First-principles data

r²SCAN's bands fitted to HSE06's (with spin-orbit coupling) predicts that KHf2SbSe6 in P-31m (temperature: 600, bands: hse06, doping: 21) has a bandgap of the input band structure (HSE06 with spin-orbit coupling, negative if the bands overlap) of 2.09 eV.